At the r²SCAN level, Co₂Fe₂Ni₃ (space group Cm, No. 8) (remark: another spin order may be lower) shows a total magnetic moment of 11.45 μB/formula unit.